Computed values

Within PBEsol, ScIn3Al3N7 in Cm is found to have a volume of the unit cell of 361.2 Å³ and a number of formula units Z of 2.
Sc2Co4MgZn in Amm2 was studied in PBEsol, where its volume of the conventional unit cell equals 211.3 Å³ and its number of atoms in the cell equals 16.